First-principles data

B<sub>12</sub>H<sub>12</sub>Sr [P31c, #159]
functional: DFT-r2SCAN
remark: signs depend on the cell's orientation
piezoelectric coefficient d<sub>11</sub>: 6.8 pC/N
piezoelectric coefficient d<sub>15</sub>: 5.0 pC/N
piezoelectric coefficient d<sub>31</sub>: 1.2 pC/N
piezoelectric coefficient d<sub>33</sub>: -1.9 pC/N